Task: estimate the vdW-DF2 result for Au4PbSiP4 [Amm2].
Answer: conventional cell volume (Z = 2) 466.2 Å³

Task: estimate the DFT-r2SCAN result for Mg<sub>2</sub>Hg<sub>3</sub>S<sub>4</sub>Se [Imm2, no. 44].
Answer: conventional cell volume (20 atoms) 506.3 Å³

Task: estimate the DFT-r2SCAN result for β-trisodium hexahydroaluminate [Fm-3m, no. 225].
Answer: conventional cell volume (40 atoms) 454.0 Å³ and volume per atom 11.35 Å³

Q: What does DFT-HSE06 give for AgAu<sub>2</sub>Al<sub>3</sub>In [Amm2, no. 38]?
A: The conventional cell volume (Z = 4) is 505.4 Å³.

Task: estimate the Stillinger-Weber (force field) result for Cd<sub>2</sub>HgTe<sub>3</sub> [P3m1, no. 156].
Answer: conventional cell volume (Z = 1) 203.3 Å³

Task: estimate the DFT-HSE06 result for vacancy-ordered double perovskite Cs2TeBr6 [Fm-3m].
Answer: conventional cell volume (36 atoms) 1409 Å³ and volume per atom 39.14 Å³

Q: What does DFT-PBEsol give for Mn<sub>3</sub>Fe [Pm-3m, no. 221]?
A: The conventional cell volume is 40.86 Å³ and the number of formula units Z is 1.

Task: estimate the r2SCAN+rVV10 result for C<sub>10</sub>H<sub>9</sub>ClN<sub>2</sub>O<sub>4</sub> [P2<sub>1</sub>, no. 4].
Answer: conventional cell volume (52 atoms) 507.0 Å³

Task: estimate the DFT-PBEsol result for Sr<sub>2</sub>RhFeSi<sub>2</sub> [P-4m2, no. 115].
Answer: conventional cell volume 137.5 Å³ and number of formula units Z 1

Q: What does r2SCAN+D3(BJ) give for CsLiOsO<sub>4</sub> [I-4, no. 82]?
A: The conventional cell volume (14 atoms) is 290.7 Å³ and the volume per atom is 20.76 Å³.

Q: What does DFT-r2SCAN give for otavite (cadmium carbonate)?
A: The conventional cell volume (hexagonal axes) is 347.5 Å³, the number of atoms in the cell is 30 and the volume per atom is 11.58 Å³.

Task: estimate the HISS result for MgAg<sub>2</sub>SiTe<sub>4</sub> [I-4, no. 82].
Answer: conventional cell volume 498.2 Å³ and number of formula units Z 2